Computed values

crystal & space group & method & remark & result \\
\hline
Ba$_{4}$Mg$_{21}$Te$_{5}$ & No. 150 & r²SCAN+rVV10 & - & cell volume V 868.5 Å³; number of atoms in the cell 30 \\
ScAlN$_{2}$ & No. 141 & PET-MAD-S 1.6 (machine-learned potential) & - & cell volume V 158.2 Å³; number of formula units Z 4 \\
Mo16N21 & P-62m & DFT (r2SCAN) & - & cell volume V 374.8 Å³; number of atoms in the cell 37 \\
W$_{2}$CrN$_{3}$ & No. 187 & DFT-PBE & not the ground state & cell volume V (Z = 1) 59.31 Å³ \\